DFT results

When LaYAl2O6 in P-3m1 is calculated with r²SCAN, the volume of the conventional unit cell is 126.0 Å³ and the number of formula units Z is 1.
We ran PBE on Y₂InVO₇ in Cm and found that its volume of the conventional unit cell (Z = 2) is 350.4 Å³.